Calculated properties

crystal & space group & case & method & result \\
\hline
ReWTi$_{2}$ & Fm$\bar{3}$m, #225 & (311) face & GGA-PBEsol & surface energy 2.74 J/m² \\
Ge$_{11}$Si$_{5}$O$_{32}$ & Cmmm, #65 & - & evGW0 & theoretical band gap 5.16 eV \\
Ga$_{2}$InAs$_{3}$ & Cc, #9 & As self-interstitial (As$_\text{i}$) & HSE & transition level above valence band (+1/0) 0.80 eV; transition level below conduction band (+1/0) 0.21 eV \\
Cr$_{2}$CeBa$_{3}$O$_{9}$ & C2, #5 & - & r2SCAN+U shifted to the HSE06 gap & theoretical onset above band gap 0.20 eV; onset of direct absorption at 10 per μm 2.74 eV; direct absorption at 589 nm 0.00 per μm; efficiency of an ideal solar cell 0.5 μm thick by direct absorption 9.1 % \\